Computed values

C3Si2 in R3m | PET-OMAD-S (machine-learned potential) | cell volume V (hexagonal axes) 290.0 Å³ | number of atoms in the cell 30 | volume per atom 9.667 Å³
Al3 Sr2 Zn1 in Cm, monoclinic | DFT (PBEsol) | unit-cell volume (12 atoms) 286.2 Å³
Ge1 O4 Sn1 in Pmn2_1, orthorhombic | rigid-ion Morse (force field) | conventional cell volume 127.7 Å³ | number of formula units Z 2
Ge3 Si1 in P-4m2, tetragonal | PET-OMAD-S (machine-learned potential) | unit cell volume 87.84 Å³ | number of formula units Z 1 | volume per atom 21.96 Å³
Hf1 S2 Se2 Te2 W2 in P3m1, trigonal | rev-vdW-DF2 | unit cell volume 200.4 Å³ | number of atoms in the cell 9
LaCuO3 in Pm-3m | r2SCAN+U | unit cell volume (Z = 1) 56.85 Å³
Ge1 N1 in Pnnm, orthorhombic | PET-OMat-S (machine-learned potential) | unit cell volume (Z = 4) 120.4 Å³
Hg4 S2 Se1 Te1 in Cm, monoclinic | MACE-MPA-0 (machine-learned potential) | cell volume 488.9 Å³ | number of formula units Z 2
CSi3 in C2/m | PET-OMat-S (machine-learned potential) | unit cell volume 242.1 Å³ | number of atoms in the cell 16
Fe1 Sb1 Te1 in P2_1/c, monoclinic | DFT (PBEsol) | conventional cell volume 237.0 Å³ | number of atoms in the cell 12
C1 N2 Ta2 V4 in C2, monoclinic | SevenNet-0 (machine-learned potential) | unit cell volume 213.9 Å³ | number of formula units Z 2
MnGa in P213 | AM05 | cell volume V (8 atoms) 103.8 Å³
Cu1 In1 Mg1 Te3 in C222_1, orthorhombic | DFT (r2SCAN) | cell volume V (Z = 4) 755.3 Å³
diamond cubic Si in Fd-3m | DFT (PBEsol) | unit cell volume 160.3 Å³ | number of atoms in the cell 8
B2 O9 S2 in C2, monoclinic | SCAN+rVV10 | conventional cell volume 268.6 Å³ | number of atoms in the cell 26
Ni3 O4 Zn1 in I4/mmm, tetragonal | DFT (r2SCAN) | unit cell volume (Z = 2) 149.0 Å³
Mg2PAs3 in Cmc21 | hybrid DFT (HSE06) | unit-cell volume 582.2 Å³ | number of formula units Z 4
La11 Pd4 Zn9 in Cmmm, orthorhombic | DFT (r2SCAN) | unit cell volume 1199 Å³ | number of formula units Z 2
TiAuIn in F-43m | DFT (PBEsol) | cell volume (Z = 4) 244.4 Å³
MnFeAs in P-62m | DFT (r2SCAN) | unit cell volume (9 atoms) 127.4 Å³
Nb6 Ni1 Zn1 in Pm-3, cubic | PET-OMat-S (machine-learned potential) | unit cell volume 136.2 Å³ | number of formula units Z 1 | volume per atom 17.02 Å³
As2 Mn1 O8 Sn1 in C2/c, monoclinic | PBE+U | volume of the unit cell (48 atoms) 684.5 Å³ | volume per atom 14.26 Å³
F6 K1 Na1 Si1 in P321, trigonal | DFT (r2SCAN) | volume of the unit cell (Z = 3) 393.9 Å³ | volume per atom 14.59 Å³
Br1 O2 Ta1 in Cmcm, orthorhombic | r2SCAN+D4 | unit cell volume 277.8 Å³ | number of formula units Z 4
Au2 Cu2 In1 Sb1 in Imm2, orthorhombic | PET-MAD-S 1.6 (machine-learned potential) | unit-cell volume (Z = 2) 216.4 Å³
In7Cl9 in Pa-3 | r2SCAN+rVV10 | unit cell volume 1749 Å³ | number of atoms in the cell 64
Be1 Ni1 P1 in Pnma, orthorhombic | DFT (r2SCAN) | unit cell volume 138.8 Å³ | number of atoms in the cell 12 | volume per atom 11.57 Å³
Co1 Ru1 Ta10 W8 in I4/mmm, tetragonal | DFT (r2SCAN) | unit-cell volume (40 atoms) 658.3 Å³ | volume per atom 16.46 Å³
Al1 Au6 Ga2 Sr3 Zn3 in F222, orthorhombic | DFT (r2SCAN) | cell volume V (Z = 4) 1292 Å³
rock-salt SnTe | DFT (r2SCAN) | conventional cell volume 257.5 Å³ | number of atoms in the cell 8 | volume per atom 32.19 Å³
HfReBN in Cmcm | DFT (PBE) | volume of the conventional unit cell (Z = 4) 175.0 Å³ | volume per atom 10.94 Å³
4H-SnS2 | r2SCAN+D3(BJ)+SOC | unit cell volume 138.1 Å³ | number of atoms in the cell 6